DFT results

crystal	space group	functional	result
SrBi<sub>2</sub>Te<sub>4</sub>	Cmcm	r²SCAN+rVV10	average QTAIM charge of Sr 1.49 e; average QTAIM charge of Bi 0.87 e; average QTAIM charge of Te -0.81 e
Dy3Ni19B10	C2/m	r2SCAN	average QTAIM charge of Dy 1.64 e; average QTAIM charge of Ni -0.09 e; average QTAIM charge of B -0.32 e
Pd<sub>6</sub>AuBi	P4/mmm	r2SCAN	average QTAIM charge of Pd -0.09 e; average QTAIM charge of Au -0.18 e; average QTAIM charge of Bi 0.75 e
Ca<sub>4</sub>C<sub>3</sub>S	P1	r2SCAN	average QTAIM charge of Ca 1.15 e; average QTAIM charge of C -0.99 e
Ba<sub>3</sub>Lu<sub>2</sub>O<sub>7</sub>	I4/mmm	r2SCAN	average QTAIM charge of Ba 1.56 e; average QTAIM charge of Lu 2.20 e; average QTAIM charge of O -1.30 e
Ba6Pt2CuBr3	C2/m	r²SCAN+rVV10	average QTAIM charge of Ba 1.23 e; average QTAIM charge of Pt -1.74 e; average QTAIM charge of Cu -1.26 e; average QTAIM charge of Br -0.88 e
LiGdPt<sub>4</sub>	F-43m	r2SCAN	average QTAIM charge of Li 0.89 e; average QTAIM charge of Gd 1.74 e; average QTAIM charge of Pt -0.66 e
La<sub>2</sub>Mg<sub>3</sub>Cu<sub>9</sub>	C222	r2SCAN	average QTAIM charge of La 1.40 e; average QTAIM charge of Mg 1.50 e; average QTAIM charge of Cu -0.81 e
beta-TlReO<sub>4</sub>	-	r2SCAN	average QTAIM charge of Tl 0.90 e; average QTAIM charge of Re 2.92 e; average QTAIM charge of O -0.95 e
CuFeBr<sub>4</sub>	I-4	r²SCAN+U+rVV10	average QTAIM charge of Cu 0.61 e; average QTAIM charge of Fe 1.37 e; average QTAIM charge of Br -0.50 e
Ti6CuSe2	P-62m	r2SCAN	average QTAIM charge of Ti 0.93 e; average QTAIM charge of Cu -2.07 e; average QTAIM charge of Se -1.75 e
PbFeO(BO<sub>3</sub>)	Pnma	r²SCAN+U	average QTAIM charge of Pb 1.39 e; average QTAIM charge of Fe 1.96 e; average QTAIM charge of B 2.40 e; average QTAIM charge of O -1.44 e
SrPdPtGa<sub>2</sub>	P4/nmm	r2SCAN	average QTAIM charge of Sr 1.43 e; average QTAIM charge of Pd -0.75 e; average QTAIM charge of Pt -1.45 e; average QTAIM charge of Ga 0.38 e
TiAuZn<sub>4</sub>	P6/mmm	r2SCAN	average QTAIM charge of Ti 1.32 e; average QTAIM charge of Au -0.97 e; average QTAIM charge of Zn -0.09 e
RbZn<sub>4</sub>AsP<sub>2</sub>	P4/mmm	r2SCAN	average QTAIM charge of Rb 0.81 e; average QTAIM charge of Zn 0.62 e; average QTAIM charge of As -1.09 e; average QTAIM charge of P -1.10 e
Na<sub>6</sub>TlCl<sub>8</sub>	Fm-3m	r²SCAN+rVV10	average QTAIM charge of Na 0.88 e; average QTAIM charge of Tl 0.98 e; average QTAIM charge of Cl -0.78 e
Ba<sub>4</sub>Sb<sub>2</sub>F	I4/mmm	r²SCAN+rVV10	average QTAIM charge of Ba 1.21 e; average QTAIM charge of Sb -1.97 e; average QTAIM charge of F -0.89 e
Hf<sub>2</sub>ZrTaCo<sub>8</sub>	R3m	r2SCAN	average QTAIM charge of Hf 1.43 e; average QTAIM charge of Zr 1.45 e; average QTAIM charge of Ta 0.83 e; average QTAIM charge of Co -0.64 e
Y<sub>8</sub>Ru<sub>3</sub>Au<sub>2</sub>	Cmmm	r2SCAN	average QTAIM charge of Y 1.46 e; average QTAIM charge of Ru -2.31 e; average QTAIM charge of Au -2.38 e
Ra<sub>2</sub>CaNpO<sub>6</sub>	C2/m	r²SCAN+U	average QTAIM charge of Ra 1.63 e; average QTAIM charge of Ca 1.58 e; average QTAIM charge of Np 2.76 e; average QTAIM charge of O -1.27 e
C<sub>12</sub>H<sub>8</sub>Ag<sub>3</sub>N<sub>3</sub>O<sub>7</sub>	P-1	r²SCAN+rVV10	average QTAIM charge of Ag 0.64 e; average QTAIM charge of C 0.46 e; average QTAIM charge of O -0.94 e; average QTAIM charge of N -0.57 e; average QTAIM charge of H 0.11 e
CaMnSi2O6	C2/c	r²SCAN+U	average QTAIM charge of Ca 1.64 e; average QTAIM charge of Mn 1.58 e; average QTAIM charge of Si 3.31 e; average QTAIM charge of O -1.64 e
CaMgZnGa	F-43m	r2SCAN	average QTAIM charge of Ca 1.26 e; average QTAIM charge of Mg 1.47 e; average QTAIM charge of Zn -1.11 e; average QTAIM charge of Ga -1.62 e
Mg<sub>2</sub>PdGa<sub>2</sub>	C2/m	r2SCAN	average QTAIM charge of Mg 1.56 e; average QTAIM charge of Pd -1.60 e; average QTAIM charge of Ga -0.76 e